Calculated properties

With HSE06, we obtain for TiGeSi [F222] an electronic density of states near the Fermi level (within about 0.2 eV) of 0.280 states/eV per atom. Calculations on Ti$_{2}$CuAs$_{4}$ [P$\bar{4}$m2, tetragonal] with LDA yield an electronic density of states near the Fermi level (within about 0.2 eV) of 0.384 states/eV per atom.